Computed values

Crystal  Space group  Theory  Result
Sr2CoRhSi2  P-4m2  r2SCAN+rVV10  stiffness coefficient c11 134 GPa; stiffness coefficient c12 39.0 GPa; stiffness coefficient c13 20.4 GPa; stiffness coefficient c33 35.5 GPa; stiffness coefficient c44 21.6 GPa; stiffness coefficient c66 66.5 GPa
PbTiO3  C2/c  r²SCAN  stiffness coefficient c46 -8.9 GPa
La7Pd17P12  C2/m  r²SCAN  stiffness coefficient c46 3.8 GPa
SrMgVF6  P-31c  r2SCAN+U  stiffness coefficient c11 115 GPa; stiffness coefficient c12 63.1 GPa; stiffness coefficient c13 57.1 GPa; stiffness coefficient c33 82.1 GPa; stiffness coefficient c44 40.6 GPa; stiffness coefficient c15 11.3 GPa